Compound; Space group; Functional; Remark; Result
TlZnCl3; P63/mmc; r²SCAN+rVV10; -; total magnetic moment per formula unit 0.00 μB
Ag2MgHfO4 (silver magnesium hafnium oxide); C2/m, #12; GGA-PBE; -; total magnetic moment 0.00 μB/formula unit
intermetallic FePtNi6; Cmcm, #63; r²SCAN; another spin order may be lower; net magnetic moment 7.90 μB per formula unit
ZrLu2O3F4; C2, #5; r²SCAN; -; net magnetic moment 0.00 μB per formula unit